DFT results

tetragonal Al4Co3Ag (P4/mmm, tetragonal) by r²SCAN -> cell volume V 99.76 Å³, number of formula units Z 1
tetragonal Ga2Ru2BaB (P4/mmm, tetragonal) by r²SCAN -> cell volume V (6 atoms) 108.8 Å³, volume per atom 18.13 Å³
tetragonal Hg2Os2LaC (P4/mmm, tetragonal) by HSE -> cell volume V 108.6 Å³, number of atoms in the cell 6
Si4Ge2CSn (P3m1) by GGA-PBEsol -> cell volume V 156.3 Å³, number of atoms in the cell 8
C15 Zn2Hf (Fd-3m, cubic) by revPBE -> cell volume V 405.3 Å³, number of atoms in the cell 24, volume per atom 16.89 Å³
Ti2Al3 (P4/m) by HSE -> cell volume V (Z = 2) 158.6 Å³
monoclinic PtHf2Ge (P2_1/m, monoclinic) by r²SCAN -> cell volume V (Z = 2) 151.2 Å³
orthorhombic ordered In0.75Ga0.25P0.75As0.25 (Amm2, orthorhombic) by SevenNet-0 (machine-learned potential) -> cell volume V (16 atoms) 410.3 Å³
Cs3YF6 (Fm-3m) by GGA-PBE -> cell volume V (Z = 4) 1022 Å³
monoclinic ordered InAs0.25P0.75 (Pm, monoclinic) by PET-OMAD-S (machine-learned potential) -> cell volume V 208.7 Å³, number of atoms in the cell 8
Zr2GaB (R-3m) by r²SCAN+SOC -> cell volume V (hexagonal axes, Z = 3) 212.5 Å³, volume per atom 17.71 Å³
monoclinic ordered Mg0.25Cd0.75Se0.25Te0.75 (Cm, monoclinic) by GGA-PBEsol (remark: doubtful: it relaxed to a cell whose proportions differ from the given one's by over 8%) -> cell volume V (16 atoms) 518.9 Å³, volume per atom 32.43 Å³
trigonal potassium hexafluorogermanate by GGA-PBEsol -> cell volume V 127.2 Å³, number of atoms in the cell 9
orthorhombic Ni4PdPtCo2 (Pmmm, orthorhombic) by GGA-PBE -> cell volume V (Z = 1) 97.30 Å³, volume per atom 12.16 Å³
monoclinic KFeS2 (potassium dithioferrate) (P2_1/c, monoclinic) by r²SCAN -> cell volume V (Z = 4) 394.9 Å³
cubic Cd4As2I3 (Pa-3, cubic) by GGA-PBEsol -> cell volume V 2177 Å³, number of atoms in the cell 72
tetragonal Cu2LiSbS4 (I-42m, tetragonal) by WC -> cell volume V 317.6 Å³, number of formula units Z 2
ε-dititanium nitride by GGA-PBEsol -> cell volume V 72.18 Å³, number of atoms in the cell 6
tetragonal Zn2MnBa2P2O2 (I4/mmm, tetragonal) by GGA-PBEsol -> cell volume V 317.0 Å³, number of atoms in the cell 18
trigonal Li2TeCl6 (P-31m, trigonal) by r²SCAN+rVV10 -> cell volume V 207.1 Å³, number of atoms in the cell 9, volume per atom 23.01 Å³
rock-salt HfN (Fm-3m) by r²SCAN -> cell volume V (8 atoms) 91.81 Å³
tetragonal HgCdS2 (P-4m2, tetragonal) by optB88-vdW -> cell volume V 211.2 Å³, number of formula units Z 2
monoclinic Be3Mn2B2 (C2/m, monoclinic) by r²SCAN -> cell volume V (14 atoms) 112.1 Å³
trigonal YCaNaF6 (P3, trigonal) by mBEEF -> cell volume V (Z = 1) 111.8 Å³
triclinic Sn10Cd11Li18S38 (P1, triclinic) by r²SCAN -> cell volume V (77 atoms) 1806 Å³
orthorhombic Co4Ir2MoNb (Cmmm, orthorhombic) by SevenNet-l3i5 (machine-learned potential) -> cell volume V (16 atoms) 208.3 Å³, volume per atom 13.02 Å³
NaAsF6 (Fm-3m) by rev-vdW-DF2 -> cell volume V 537.8 Å³, number of atoms in the cell 32
cubic AlRuCoTi (F-43m, cubic) by r²SCAN -> cell volume V 207.2 Å³, number of formula units Z 4, volume per atom 12.95 Å³
orthorhombic Ag3Zn (Cmmm, orthorhombic) by PET-MAD-S 1.6 (machine-learned potential) -> cell volume V (8 atoms) 132.7 Å³, volume per atom 16.58 Å³
tetragonal CoSc2Mg2 (I4/mmm, tetragonal) by HSE -> cell volume V (10 atoms) 206.6 Å³
CaSeO4·2H2O (C2/c) by r²SCAN+rVV10 -> cell volume V 513.6 Å³, number of atoms in the cell 48
monoclinic C24H14O (P2_1, monoclinic) by r²SCAN+rVV10 -> cell volume V 710.6 Å³, number of atoms in the cell 78